crystal  symmetry  case  method  result
AlGeP  No. 160  -  PBEsol  frequency of the lowest Γ-point optical mode (negative values denote imaginary frequencies) 68.04 1/cm
RbLaZnS3  Cmcm  -  r²SCAN+rVV10  m<sub>e</sub>* 0.54 m₀
Co3Ni  Cmmm  -  r2SCAN  wavelength of the reflectance dip 510 nm; dip reflectance 58 %
Ca<sub>2</sub>VO<sub>3</sub>  No. 164  evaluated at temperature T = 300 K  r²SCAN+U  50% quantile of the κ<sub>L</sub>-weighted phonon frequency distribution for a 100 nm grain size 187 1/cm; 90% quantile of the κ<sub>L</sub>-weighted phonon frequency distribution for a 100 nm grain size 291 1/cm